Calculated properties

Compound & Symmetry & Functional & Sommerfeld coefficient γ [mJ/(mol K²)] \\
\hline
TaNb2WSe8 & P-6m2 & PBEsol+DMFT & 23.26 \\
Y3PdAg2 & P4/mmm & PBEsol+DMFT & 11.310 \\
Co3Al & Fm-3m & PBEsol+DMFT & 101.92 \\
Cd6Co & R-3 & PBEsol+DMFT & 14.686 \\
RuBiPb & Fdd2 & PBEsol+DMFT & 6.909 \\
IrRhCdGa & F-43m & PBEsol+DMFT & 3.044 \\
ReCoB2 & Amm2 & PBEsol+DMFT & 6.488 \\
Gd2CoIr5Pt4 & Immm & PBEsol+DMFT & 37.88 \\